According to rev-vdW-DF2, SnSrRb2Te4 [I-42m] has a unit cell volume (16 atoms) of 619.7 Å³ and a volume per atom of 38.73 Å³.